formula, symmetry, system, theory, remark, result
W5Mo4Fe, P4/mmm, -, AM05, -, average DOS within approximately ±0.2 eV of the Fermi level 0.604 states/eV per atom; spin polarization near EF 0.03 %; highest spin magnetic moment among all atomic sites 1.902 Bohr magnetons
PbSi4C4Sn, "P3m1, trigonal", -, r2SCAN meta-GGA, -, average DOS within approximately ±0.2 eV of the Fermi level 0.150 states/eV per atom; elastic modulus C11 287.0 GPa; elastic modulus C12 76.47 GPa; elastic modulus C13 10.90 GPa; elastic modulus C33 176.3 GPa; elastic modulus C44 -5.19 GPa
TaHfAsP, "P-6m2, hexagonal", -, rVV10, -, average DOS within approximately ±0.2 eV of the Fermi level 0.426 states/eV per atom
Hg2Pb3Se2Te3, "Immm, orthorhombic", -, WC, -, average DOS within approximately ±0.2 eV of the Fermi level 0.172 states/eV per atom
CdZnPt2Sr, "I-4m2, tetragonal", -, DFT (PBEsol), -, average DOS within approximately ±0.2 eV of the Fermi level 0.390 states/eV per atom; Hill shear modulus 22.83 GPa; modulus of elasticity (Hill average) 63.30 GPa; elastic modulus C11 109.2 GPa; elastic modulus C12 68.21 GPa; elastic modulus C13 92.33 GPa
LuZrSi2, Amm2, on the lattice of YLuSi2, HSEsol, "doubtful: differences from other cells or methods may come from unequal k-meshes, smearings or other settings", average DOS within approximately ±0.2 eV of the Fermi level 0.360 states/eV per atom
HgTe (mercury telluride), "P63/mmc, hexagonal", -, MS0, -, average DOS within approximately ±0.2 eV of the Fermi level 0.415 states/eV per atom; average Fermi velocity 7.425 10⁵ m/s
CoSe (cobalt(II) selenide), "R-3m, rhombohedral", -, r2SCAN meta-GGA, -, average DOS within approximately ±0.2 eV of the Fermi level 0.905 states/eV per atom; average Fermi velocity 3.215 10⁵ m/s